r2SCAN run on Pt3In2Sn2 (space group C2/m, No. 12) finished: B_0 = 117 GPa
Boltzmann equation in PET-MAD, on a structure that the potential relaxed and DFT didn't run on PbS2 (lead disulfide) (space group Fd-3m, No. 227), temperature: 300 finished: isotropic average of the lattice thermal conductivity κ_l at 300 K from MLP-based BTE calculations = 2.87 W/(m K), largest principal value of the lattice thermal conductivity tensor at 300 K (machine learning interatomic potential, phonon BTE) = 2.87 W/(m K), phonon thermal conductivity κ_ph in the direction where it is lowest, from the Boltzmann equation with an ML potential at 300 K = 2.87 W/(m K), κ_L anisotropy (max/min) at 300 K from the phonon BTE with an ML potential = 1.00, direction-averaged LTC in the isotopically pure limit at 300 K (MLP-based phonon BTE) = 2.88 W/(m K), avg. phonon linewidth/frequency (300 K, BTE, ML potential) = 3.65 %
r2SCAN run on CaFe2C2 (space group Fddd) finished: C44 = 86.4 GPa, C55 = 122 GPa, C66 = 95.6 GPa
r2SCAN run on LaMgCd2 (space group Fm-3m, No. 225) finished: color coordinate L* = 81, a* = 4, CIELAB b* (+ yellow, − blue) = -2, chroma C* = 5
r2SCAN run on Ba2CdZnO2Se2 (space group P3m1, No. 156) finished: computed band gap = 2.2 eV
r2SCAN run on Ba5SrAu5 (space group C2/m, No. 12) finished: V/N = 39 Å^3/atom
r2SCAN run on HfCuSi (space group Pnma, No. 62), (1 0 1) surface finished: work function φ = 4.6 eV
r2SCAN run on Gd3SbO3 (space group C2/m, No. 12) finished: energy separation to the next valence band of the same spin = 0.02 eV